DFT results

Sr2As2O2S3 [C2/m] by HSE06 → mean distance from the As site to its first shell of neighbours 1.737 Å